First-principles data

Q: What does r²SCAN+rVV10 give for Cs<sub>2</sub>CuNbTe<sub>4</sub> (space group Fddd)?
A: The formation energy is -0.8 eV per atom.

Q: What does DFT-r2SCAN give for LiZrIn<sub>6</sub> (space group P4/mmm)?
A: The formation energy is -0.3 eV per atom.

Task: estimate the AM05 result for Pb<sub>2</sub>HfTiSe<sub>6</sub> (space group P-1) (remark: doubtful: it includes the strain energy of another functional's geometry).
Answer: formation energy -0.8 eV per atom

Task: estimate the DFT (LDA) result for Ti2W3N5 (space group P-6m2) (remark: doubtful: it includes the strain energy of another functional's geometry).
Answer: formation energy -1.5 eV per atom